| compound | symmetry | method | highest vibration at the zone centre, without the longitudinal shift [cm⁻¹] | strongest Raman line between 150 and 450 cm⁻¹ [cm⁻¹] | scattering efficiency of the strongest Raman line between 150 and 450 cm⁻¹ [10⁻⁹ per cm and steradian] | scattering efficiency of all the Raman lines between 150 and 450 cm⁻¹, longitudinal ones aside [10⁻⁹ per cm and steradian] | share of the strongest Raman line between 150 and 450 cm⁻¹ in the spectrum's area [%] |
|---|---|---|---|---|---|---|---|
| NaBr2Cl | P4/mmm | r2SCAN+rVV10 | 282 | 282 | 13233.5 | 13233.5 | 99 |